Calculated properties

r²SCAN gives Cu₃PdO₆ (space group P2/m) a cell volume V (10 atoms) of 100.8 Å³.
r²SCAN gives GaZrF₅ (space group C2/c) a cell volume V (Z = 4) of 493.1 Å³ and a volume per atom of 17.61 Å³.
r²SCAN gives Heusler NbCo₂Ga a conventional cell volume of 207.9 Å³, a number of formula units Z of 4 and a volume per atom of 12.99 Å³.
GGA-PBEsol gives SrCu₄Ag (space group F4̄3m) a cell volume of 372.7 Å³, a number of atoms in the cell of 24 and a volume per atom of 15.53 Å³.
revPBE+D3 predicts that gadolinium ferrite perovskite has a unit cell volume of 230.0 Å³ and a number of formula units Z of 4.
r²SCAN predicts that PbTiO3 (space group R3m) has a unit cell volume (hexagonal axes) of 187.9 Å³ and a number of formula units Z of 3.
vdW-DF3-opt2 predicts that Sr₂Pb₄(OH)₂S₅ (space group C2) has a unit-cell volume (Z = 2) of 645.9 Å³.
r2SCAN+U predicts that Sr₃V(BO₃)₃ (space group R3̄) has a unit cell volume (hexagonal axes, Z = 6) of 1131 Å³.
r2SCAN+D4 gives HCl (space group R-3c) a unit cell volume (hexagonal axes) of 708.1 Å³ and a number of formula units Z of 18.
r²SCAN predicts that beta′-TiCu₄ has a volume of the conventional unit cell of 123.1 Å³ and a number of atoms in the cell of 10.
r²SCAN predicts that MgNbRh2 (space group Fm-3m) has a volume of the unit cell of 245.0 Å³ and a number of atoms in the cell of 16.
r²SCAN gives MnAgZn (space group P4/nmm) a conventional cell volume (Z = 2) of 91.62 Å³ and a volume per atom of 15.27 Å³.
HSE predicts that Cu₂BeGeS₄ (space group I4̄) has a unit cell volume of 277.4 Å³, a number of atoms in the cell of 16 and a volume per atom of 17.34 Å³.
GGA-PBEsol gives VNbO4 (space group I-4m2) a volume of the unit cell (12 atoms) of 143.1 Å³.
HSE gives Zn2GeO4 (space group Cmmm) a unit cell volume (Z = 2) of 146.6 Å³ and a volume per atom of 10.47 Å³.
GGA-PBE gives trilithium antimonide (Li₃Sb) (space group Fm3̄m) a unit cell volume (16 atoms) of 281.8 Å³.
r²SCAN predicts that Cu₄ZnO₃ (space group Pmmm) has a conventional cell volume of 896.8 Å³ and a number of atoms in the cell of 80.
DFT-LDA gives CsKPdH₂ (space group I4mm) a conventional cell volume (Z = 2) of 217.6 Å³.
HSE gives Na9In6VS16 (space group P2) a cell volume V (Z = 1) of 825.6 Å³.
r²SCAN gives AcAu2In2 (space group I4/mmm) a cell volume V of 250.0 Å³, a number of atoms in the cell of 10 and a volume per atom of 25.00 Å³.
r²SCAN gives NiAu2CuSn2 (space group Immm) a unit-cell volume (Z = 2) of 211.6 Å³.
MACE-MPA-0 (machine-learned potential) predicts that rhombohedral lanthanum cobaltate has a cell volume (hexagonal axes) of 359.0 Å³ and a number of atoms in the cell of 30.
r²SCAN predicts that chiolite Na₅Al₃F₁₄ has a volume of the unit cell of 501.6 Å³ and a number of formula units Z of 2.
PBE+D3(BJ) predicts that TiSnS₄ (space group C2/m) has a cell volume V (12 atoms) of 245.3 Å³ and a volume per atom of 20.44 Å³.
r2SCANh predicts that FeRhO₃ (space group P6₃/mmc) has a unit-cell volume (10 atoms) of 106.4 Å³.
r²SCAN gives LiGeO₂ (space group Pccn) a cell volume V of 399.4 Å³ and a number of formula units Z of 8.
GGA-PBEsol predicts that Nb2CoSi2 (space group C2/m) has a unit-cell volume (Z = 4) of 278.6 Å³ and a volume per atom of 13.93 Å³.
r²SCAN predicts that AgBiO₂ (space group P2₁/m) has a cell volume of 143.2 Å³, a number of formula units Z of 2 and a volume per atom of 17.90 Å³.
r²SCAN gives TiVW₂C₄ (space group P3̄m1) a unit cell volume (8 atoms) of 79.12 Å³.
EAM (force field) gives Ag₅Al₄ (space group I4/mmm) a volume of the unit cell of 300.7 Å³ and a number of formula units Z of 2.
r2SCAN+rVV10 gives thorium diantimonide (ThSb₂) (space group P4/nmm) a cell volume (6 atoms) of 176.8 Å³.
DFT-LDA predicts that indium monoantimonide (InSb) (space group P4/nmm) has a cell volume V of 108.0 Å³ and a number of formula units Z of 2.